Calculated properties

Crystal; Symmetry; Functional; Remark; Magnetic moment [μB/formula unit]
Co5Ir; Amm2, No. 38; vdW-DF; -; 8.22
CuRhFe; P4/nmm, No. 129; SCAN+rVV10; -; 3.05
SrCrF5; P212121; r2SCAN+U; the magnetic order is undecided; 0.00
FeTlSe2; Fdd2, No. 43; r2SCAN+rVV10; -; 0.00
NiIr5; P-6m2; r2SCAN+rVV10; the magnetic order is undecided; 0.00
B2 HfCo; Pm-3m, No. 221; LAK; "not the ground state; doubtful"; 0.96
Ruddlesden-Popper Sr2HfO4; I4/mmm; PBE0; -; 0.00
YNaO2; C2/m, No. 12; r2SCAN; -; 0.00
NaGeSi2As3; P63/m, No. 176; r2SCAN+rVV10; -; 0.00
Ni5Fe3Mn2; P4/mmm, No. 123; PBEsol; another spin order may be lower; 12.81
HfMgO3; R3c, No. 161; PBE0; -; 0.00
TaTiVO6; P42nm, No. 102; PBEsol+SOC; other calculations of this phase find no net moment; 2.00
NaTlFe2O4; C2; mTASK; -; 0.00
AuHgCd2; I4/mmm; r2SCAN; -; 0.00
Cu6CaO6F2; R-3m, No. 166; r2SCAN; -; 0.00
MoSn8Ga7F40; P-1, No. 2; r2SCAN; the magnetic order is undecided; 3.00
BiSn2Ir3; P-62m, No. 189; r2SCAN; -; 0.00
TiVPtTe6; Cm; rev-vdW-DF2; another spin order may be lower; 1.73
Pd2SmLiP2; P-3m1, No. 164; PBEsol; another spin order may be lower; 5.51
Ga6PdCe; P4/mmm, No. 123; r2SCAN; the magnetic order is undecided; 1.07
Na3Ce2ThSe6; C2/m; r2SCAN+rVV10; -; 0.00
NaCeP2Se6; P21/c; r2SCAN+D3; -; 1.0
SrBiI; I4/mmm; PBEsol; -; 0.00
Ga2In6Ag2As7Te3; C2, No. 5; r2SCAN; -; 0.00
Cs3PbPu2O9; Cm; r2SCAN; -; 1.00
NiH2P2O6·6H2O; P21/c; r2SCAN+U+rVV10; -; 2.00
Ba2Tl2GeSe5; P-1, No. 2; r2SCAN+rVV10; -; 0.00
AgInSiS4; I-4; r2SCAN; -; 0.00
AgHoO2; R-3m; PBEsol; not the ground state; 4.00
NiKIO6; P312, No. 149; r2SCAN+U; -; 0.00
NbCoCl6; Fdd2, No. 43; PBE; -; 2.0
TaSn2Pb4AsO13; Pmn21, No. 31; r2SCAN; -; 0.00